Calculated properties

Mg-Pd compound MgPd$_{5}$ [#65], +1.2% equibiaxial strain in (001) by DFT (PBEsol) => lowest zone-centre optic mode frequency (negative when imaginary) 120.5 1/cm
Mg$_{2}$Al$_{2}$Se$_{3}$S$_{2}$ [#164] by a model fitted to full electron-phonon transport (PBEsol, on bands fitted to HSE06's, with spin-orbit coupling) => peak directionally averaged thermoelectric power factor for holes, predicted by a model fit to full matrix elements 1.8 μW/(cm K²)
aluminum iridium fluoride (AlIrF$_{6}$) [#148] by r2SCAN meta-GGA => highest phonon frequency ω$_{max}$ 732 1/cm, zone-center wavenumber ν$_{LO}$ of the highest longitudinal mode 732 1/cm, average phonon frequency ⟨ω⟩ 354 1/cm, Debye temperature from the mean phonon frequency 679 K, largest phonon DOS gap 44 1/cm, vibrational energy at 0 K 65.9 meV per atom
weberite-type La$_{3}$NbO$_{7}$ [#62] by r2SCAN meta-GGA => splitting of the top two valence bands 0.00 eV
ordered PdGe$_{0.2}$Si$_{0.8}$ [#123] by DFT (PBEsol) => calculated band gap E$_{g}$ 0.0 eV
Pr-Ni-Zn compound PrNiZn [#189] by r2SCAN meta-GGA (remark: metallic, and in good metals electrons carry most of the heat) => B/G 2.86, longitudinal elastic wave velocity (v$_{l}$) 3.96 km s⁻¹, S-wave velocity V$_{S}$ 1.93 km s⁻¹, average sound speed v$_{avg}$ 2.17 km s⁻¹, Debye temp. 241 K, minimum lattice thermal conductivity κ$_{min}$ 0.61 W m-1 K-1
Cu3Au-type Pt$_{3}$Sn by r2SCAN meta-GGA => L* value 83, a* value -1, b* coordinate in CIELAB colour space 3, CIELAB chroma C* 3
gallium(III) sulfide (Ga$_{2}$S$_{3}$) [#166], (0001) surface plane by r²SCAN+rVV10 (remark: the crystal distorts in a learned potential) => surface EA (semi-local DFT) 6.22 eV, semilocal ionisation potential IP = E$_{vac}$ − E$_{V}$ 6.56 eV
sodium chloride (100) [Fm$\bar{3}$m] on lanthanum oxychloride (001) [P4/nmm] by r²SCAN+rVV10 with HSE06 band edges => valence band discontinuity ΔE$_{v}$ (positive if higher in NaCl) -0.342 eV, conduction band discontinuity ΔE$_{c}$ (positive if higher in NaCl) 0.741 eV
titanium palladium silicide (Ti$_{3}$Pd$_{2}$Si$_{3}$) [#63] by r2SCAN meta-GGA => N(E$_{F}$) 0.62 per eV per atom
lanthanum zirconium nitride (La$_{4}$ZrN$_{4}$) [#166] by r²SCAN+rVV10 => volume-normalized absorption cross section of a small nanosphere in water (400–700 nm) 20 μm²/μm³, volume-normalized absorption cross section of a small nanosphere in water (700–1350 nm) 15 μm²/μm³
mercury tin selenide (HgSnSe) [#160] by r²SCAN+rVV10 (remark: has imaginary modes; without LO-TO splitting) => ω$_{max}$(Γ) 233 1/cm